Pb2Zn3S3Se2 [R3m] was studied in r2SCAN, where its density equals 5.540 g/cm³, its mean distance to the nearest neighbour equals 2.484 Å, its lattice constant a equals 3.922 Å, its lattice constant c equals 58.36 Å and its mean distance from the Pb site to its 4 nearest neighbours equals 2.943 Å.

Within r2SCAN+rVV10, amorphous Hf0.53Al0.27Si0.2O1.86 (remark: a learned potential made the glass) is found to have a density of 6.483 g/cm³, a Young's modulus of 120.783 GPa, a mean coordination of the cations of 5.390, a mean bond length of 1.971 Å and a formation energy of -3.418 eV/atom.

Within r2SCAN+rVV10, Be3SiSb2Te2 [P-4m2] is found to have a density of 4.91 g/cm³, an energy above competing phases of 33 meV/atom and a cohesive energy of 3.58 eV/atom.

Within r2SCAN+rVV10, Ruddlesden–Popper Sr4Ti3O10 is found to have a density of 5.11 g/cm³, an energy above competing phases of 0 meV/atom and a cohesive energy of 6.49 eV/atom.

Within r2SCAN+rVV10, Ga16Ge32Sb16Cl [P2, No. 3] (no spin) is found to have a density of 5.39 g/cm³, a cohesive energy of 3.42 eV/atom and a states at Fermi level of 0.103 per eV per atom.

Zn2TiTe4 [P2_1/m, No. 11] was studied in r2SCAN+rVV10, where its density equals 5.89 g/cm³, its energy above competing phases equals 60 meV/atom, its cohesive energy equals 3.22 eV/atom and its states at Fermi level equals 0.14 per eV per atom.

Ba3(BO3)As [P6_3/mmc, No. 194] was studied in r2SCAN, where its density equals 4.91 g/cm³, its energy above competing phases equals -42 meV/atom and its cohesive energy equals 5.50 eV/atom.

Within r2SCAN, ScPo [R-3m] is found to have a density of 7.53 g/cm³, an energy above competing phases of 42 meV/atom, a cohesive energy of 4.04 eV/atom and a states at Fermi level of 0.83 per eV per atom.

Within r2SCAN, MoTc [Pm-3m, No. 221] is found to have a density of 10.73 g/cm³, an energy above competing phases of 70 meV/atom, a cohesive energy of 5.87 eV/atom and a states at Fermi level of 1.12 per eV per atom.

amorphous Ge0.5Se0.31Te0.19 was studied in r2SCAN+rVV10 (remark: a learned potential made the glass), where its density equals 5.091 g/cm³, its Young's modulus equals 30.929 GPa, its mean coordination equals 3.007, its mean bond length equals 2.585 Å and its formation energy equals -0.046 eV/atom.

Na8LiV4Mn3H24 [Pm-3m, No. 221] was studied in r2SCAN+rVV10, where its density equals 2.39 g/cm³, its energy above competing phases equals 28 meV/atom, its cohesive energy equals 2.65 eV/atom and its states at Fermi level equals 0.06 per eV per atom.

CaPb4Te5 [I4/m, No. 87] was studied in HSE06, where its density equals 7.299 g/cm³, its mean distance to the nearest neighbour equals 3.226 Å, its lattice constant a equals 10.27 Å, its lattice constant c equals 6.506 Å and its mean distance from the Te site to its 6 nearest neighbours equals 3.249 Å.